Computed values

At the r2SCAN+rVV10 level, SrAlSiH (P3m1) shows a cell volume (4 atoms) of 75.80 Å³.